DFT results

stannite-type Cu₂HgSiTe₄, pair: Cu Hg | a learned potential | energy cost of the most favorable two-atom site exchange from a machine learning interatomic potential, in cells relaxed by that potential and not by DFT 0.35 eV | MLIP energy of the most stable alternative ordering relative to the crystal (smallest cells, or any cell if clearly below the crystal, relaxed with the MLIP but not DFT) 16 meV/atom